Q: What does HSE06 hybrid DFT give for SbSiSe$_3$ (10$\bar{1}$4) in R$\bar{3}$, no. 148 (outermost layer Se, subsurface Se, Sb and Si, from the bulk band edges)?
A: The surface EA is 4.26 eV.

Q: What does r2SCAN+rVV10 give for BeSiSb$_2$ (110) in I$\bar{4}$2d, no. 122 (outermost layer Sb, subsurface BeSi, from the bulk band edges)?
A: The surface EA is 4.24 eV.

Q: What does r2SCAN+U give for the (010) surface of MgNi2O3 in Immm (ending in MgNi2O3 over MgNi2O3, from the bulk band edges)?
A: The surface EA is 1.53 eV.

Q: What does r2SCAN meta-GGA give for HgZn$_3$SSe$_3$ (010) in Cm, no. 8 (8.0 Å thick)?
A: The surface EA is 4.08 eV.

Task: estimate the r2SCAN meta-GGA result for ZrGe$_2$O$_6$ (100) in C2/c, no. 15 (outermost layer O, subsurface Ge, O and O, from the bulk band edges).
Answer: surface EA 3.76 eV

Q: What does r2SCAN+rVV10 give for the (10$\bar{1}$0) facet of YAl$_3$Cl$_{12}$ (yttrium aluminum chloride) in P3$_1$12, no. 151 (outermost layer 2 Cl, subsurface 2 Al, 4 Cl, 2 Cl, Y (out of YCl$_2$) and 4 Cl, from the bulk band edges)?
A: The surface EA is 4.33 eV.

Task: estimate the r2SCAN meta-GGA result for GeO$_2$ (010) in Pna2$_1$, no. 33 (outermost layer O, subsurface Ge, O and O, from the bulk band edges).
Answer: surface EA 5.76 eV

Task: estimate the r2SCAN meta-GGA result for Ag$_2$Cr$_2$GeS$_6$ (010) in C2/m, no. 12 (outermost layer AgCr, subsurface 2 S, from the bulk band edges).
Answer: surface EA 4.42 eV

Q: What does HSE06 hybrid DFT give for the (31$\bar{2}$) facet of ZnNi$_4$O$_5$ (zinc nickel oxide) in C2/m, no. 12 (outermost layer ZnNi$_4$O$_5$, subsurface ZnNi$_4$O$_5$, from the bulk band edges)?
A: The surface EA is 1.74 eV.

Q: What does HSE06 hybrid DFT give for monoclinic YNbO$_4$ (110) (outermost layer YO, subsurface O, from the bulk band edges)?
A: The surface EA is 1.11 eV.

Task: estimate the r2SCAN meta-GGA result for monoclinic Ga$_2$O$_3$ (20$\bar{1}$) (outermost layer a half-occupied layer of Ga, subsurface 2 O, from the bulk band edges).
Answer: surface EA 4.60 eV
As measured, Ga2O3 (C2/m) has a surface electron affinity of 4 eV (approximate).

Task: estimate the r2SCAN meta-GGA result for a (100)-cut slab of Cd$_3$Zn$_2$S$_5$ (cadmium zinc sulfide) (t$_{film}$ ≈ 8 Å, surface ∥ parent {110}_cubic, outermost S → Te).
Answer: EA 3.53 eV

Task: estimate the r2SCAN meta-GGA result for the (01$\bar{1}$) facet of Y$_4$Zr$_3$O$_{12}$ (yttrium zirconium oxide) in P$\bar{1}$, no. 2 (outermost layer O, subsurface O, O, O and O, from the bulk band edges).
Answer: surface EA 1.72 eV

Q: What does r2SCAN meta-GGA give for B3 ZnO (110) (outermost layer ZnO, subsurface ZnO, from the bulk band edges)?
A: The surface EA is 5.00 eV.
When ZnO (P63mc) is measured, the surface electron affinity is 4.4 eV (approximate value).

Q: What does r2SCAN meta-GGA give for the (100) surface of Sr2B2O5 in P21/c (ending in O over Sr and O, from the bulk band edges)?
A: The surface EA is -0.03 eV.

Task: estimate the DFT (PBEsol) result for the (110) facet of Na$_3$BiO$_4$ (sodium bismuth oxide) in P2/c, no. 13 (8.5 Å thick) (remark: doubtful: the cell's symmetry or starting geometry may have kept it from a lower structure).
Answer: surface EA 4.21 eV

Task: estimate the HSE06 hybrid DFT result for the (10$\bar{1}$1) facet of La$_3$SnO$_6$ (lanthanum tin oxide) in R$\bar{3}$, no. 148 (outermost layer a half-occupied layer of Sn, subsurface O, from the bulk band edges).
Answer: surface EA 0.92 eV

Q: What does DFT-LDA give for the (110) facet of ScNbO$_4$ (scandium niobium oxide) in C2/c, no. 15 (9.0 Å thick)?
A: The surface EA is 3.29 eV.

Task: estimate the HSE06 hybrid DFT result for the (010) facet of Zn$_2$BeO$_3$ (zinc beryllium oxide) in Imm2, no. 44 (outermost layer Zn, subsurface O, from the bulk band edges).
Answer: surface EA 3.23 eV

Task: estimate the HSE06 hybrid DFT result for Cd$_2$ZnS$_2$Te (100) in Imm2, no. 44 (6.2 Å thick) (remark: doubtful: the cells may differ in a second way, such as a distortion that only some of them made, so their differences needn't come from the stated change).
Answer: surface EA 3.58 eV

Task: estimate the HSE06 hybrid DFT result for MnHP$_2$O$_7$ (100) in P2$_1$/c, no. 14 (outermost layer Mn, subsurface a half-occupied layer of O, a half-occupied layer of O and PO, from the bulk band edges).
Answer: surface EA 4.96 eV

Q: What does HSE06 hybrid DFT give for the (001) surface of chalcopyrite CdSiAs2 in I-42d (ending in half a plane of As over CdSi, from the bulk band edges)?
A: The surface EA is 4.09 eV.
In the lab, CdSiAs2 (chalcopyrite, I-42d) shows a surface electron affinity of 3.85 eV.

Q: What does r2SCAN+rVV10 give for the (110) facet of BaTe$_3$ (barium telluride) in P$\bar{4}$2$_1$m, no. 113 (outermost layer a half-occupied layer of Ba, subsurface Te, from the bulk band edges)?
A: The surface EA is 2.32 eV.

Task: estimate the HSE06 hybrid DFT result for Sr$_5$As$_3$H (10$\bar{1}$0) in P6$_3$/mcm, no. 193 (outermost layer As, subsurface Sr, from the bulk band edges).
Answer: surface EA 2.78 eV

Task: estimate the HSE06 hybrid DFT result for Cd4S2SeTe(001) in I-42m (terminated by half a layer of Cd over 2 S, from the bulk band edges).
Answer: surface EA 4.34 eV

Q: What does HSE06 hybrid DFT give for the (100) facet of vysotskite (PdS) in P4$_2$/m, no. 84 (outermost layer 2 S, subsurface 3 Pd, from the bulk band edges)?
A: The surface EA is 4.77 eV.

Task: estimate the r2SCAN meta-GGA result for a 2D sheet of BiOI (biaxially strained in plane by +0.75%).
Answer: EA 4.83 eV

Task: estimate the r2SCAN+rVV10 result for the (40$\bar{1}$) facet of In$_2$Se$_5$ (indium selenide) in C2/m, no. 12 (outermost layer Se, subsurface Se and In, from the bulk band edges).
Answer: surface EA 4.74 eV

Q: What does r2SCAN+D3(BJ) give for the (010) surface of In2AlNP2 in Imm2 (9.8 Å film)?
A: The surface EA is 4.25 eV.

Task: estimate the r2SCAN meta-GGA result for the (100) facet of MgZn$_2$Se$_3$ (magnesium zinc selenide) in I$\bar{4}$m2, no. 119 (8.1 Å thick).
Answer: surface EA 3.50 eV

Q: What does r2SCAN meta-GGA give for the (010) facet of Ba$_3$CaSi$_2$ (barium calcium silicide) in Ibam, no. 72 (outermost layer Ba, subsurface Si, from the bulk band edges)?
A: The surface EA is 1.67 eV.

Task: estimate the vdW-DF2 result for a 2D sheet of Hf$_4$SSe$_6$Te in Cm, no. 8 (1L nanosheet).
Answer: surface EA 5.12 eV